Compound; Symmetry; Functional; Remark; Pugh's ductility index (B/G); vl [km/s]; Speed of sound (transverse waves) [km/s]; Debye sound velocity vD [km/s]; θ_Debye [K]; Amorphous limit of the lattice thermal conductivity [W m⁻¹ K⁻¹]
Cr(SO4)2; P1, no. 1; r²SCAN+U; -; 1.82; 5.27; 2.97; 3.30; 420; 1.1
Ni4SnSb12; Im-3, no. 204; r2SCAN; metallic, and in good metals electrons carry most of the heat; 2.46; 4.02; 2.06; 2.31; 241; 0.56
LuCrB4; Pbam, no. 55; r2SCAN; metallic, and in good metals electrons carry most of the heat; 0.97; 7.95; 5.24; 5.73; 809; 2.3
Cu3FeSe4; Pmn2_1, no. 31; r2SCAN; metallic, and in good metals electrons carry most of the heat; 4.10; 4.08; 1.75; 1.98; 215; 0.56
Ba2Ca2Bi2Se; I4/mmm, no. 139; r²SCAN+rVV10; -; 1.56; 3.45; 2.03; 2.25; 200; 0.37
Ba7Ti(BO3)6; R-3, no. 148; r2SCAN; -; 2.24; 4.76; 2.52; 2.81; 342; 0.91
Y5Rh4Ga; P4/mmm, no. 123; r2SCAN; metallic, and in good metals electrons carry most of the heat; 2.92; 4.48; 2.17; 2.44; 265; 0.66
Mn2Pd3Au6; C2/m, no. 12; r2SCAN; metallic, and in good metals electrons carry most of the heat; 3.73; 3.73; 1.66; 1.87; 220; 0.61
Zn2FeV3O11; P-1, no. 2; r²SCAN+U; -; 3.32; 6.70; 3.11; 3.50; 453; 1.4
SrLaAsSe; R3m, no. 160; r²SCAN+rVV10; -; 1.56; 4.44; 2.61; 2.89; 276; 0.55
Mg6InBi; P4/mmm, no. 123; r2SCAN; metallic, and in good metals electrons carry most of the heat; 2.05; 4.15; 2.26; 2.52; 264; 0.60
PHSF2; P21/c; r²SCAN+rVV10; -; 1.59; 2.93; 1.72; 1.90; 226; 0.56